First-principles data

crystal	symmetry	system	theory	remark	result
Ca9CdO10	C2/m	cobalt-for-cadmium substitution (Co_Cd)	r2SCAN with HSE06 band edges	further charges may be stable	(+2/+1) CTL below the CBM 4.23 eV; (+1/0) CTL above the VBM 1.57 eV; (+1/0) CTL below the CBM 3.52 eV; (0/−1) CTL above the VBM 3.67 eV; (0/−1) CTL below the CBM 1.42 eV
Ti4RhCu	Cmmm	-	MACE-MPA-0 (machine-learned potential)	-	compression modulus 166 GPa